First-principles data

Calculations on LuSi (space group #63) with HISS (remark: without LO-TO splitting) yield a highest zone-center phonon frequency of 378 cm-1. With MACE-MPA-0+D3(BJ) (machine-learned potential), we obtain for BaTiP2 (space group #63) (remark: without LO-TO splitting) a highest zone-center phonon frequency of 383 cm-1. With MACE-MPA-0 (machine-learned potential), we obtain for TaCr2BC (space group #26) (remark: without LO-TO splitting) a highest zone-center phonon frequency of 579 cm-1. Calculations on Fe3AlC (space group #166) with r²SCAN (remark: without LO-TO splitting) yield a highest zone-center phonon frequency of 703 cm-1. With PBEsol, we obtain for LuInB2O6 (space group #148) (remark: without LO-TO splitting) a highest zone-center phonon frequency of 1222 cm-1. With PET-OMat-S (machine-learned potential), we obtain for Au5NiSb (space group #123) (remark: without LO-TO splitting) a highest zone-center phonon frequency of 144 cm-1. Calculations on HfPtPdAu (space group #119) (lattice parameters set to HfPtPdCu values) with r²SCAN (remark: without LO-TO splitting) yield a highest zone-center phonon frequency of 198 cm-1. Calculations on Zn3ScGaO6 (space group #160) with r²SCAN (remark: without LO-TO splitting) yield a highest zone-center phonon frequency of 655 cm-1.